Simulation summary

At the r2SCAN+rVV10 level, yttrium sulfide (Y₂S₃) (R3̄c) shows an electron effective mass of 1.00 m0.
According to r2SCAN+rVV10, sodium silver rhenium chloride (NaAgReCl₆) (P3̄1c) has an electron effective mass of 7.10 m0.
At the r2SCAN+SOC level, LiCuHgSnS₄ (I4̄) shows an electron effective mass of 0.15 m0.
At the r2SCAN+rVV10 level, Rb₄PdAs₂S₈ (P1̄) shows an electron effective mass of 2.20 m0.